compound  space group  method  result
Zn$_4$O$_3$Te  I-42m  SG4  cell volume (16 atoms) 235.8 Å³
Ca3Mg4Si4  Immm  r2SCAN  cell volume V 481.8 Å³; number of atoms in the cell 22
TlPbCeBr6  P-31c  r2SCAN+U  unit cell volume (18 atoms) 720.4 Å³
Si$_3$As$_2$P  Amm2  r2SCAN  volume of the conventional unit cell 603.8 Å³; number of formula units Z 4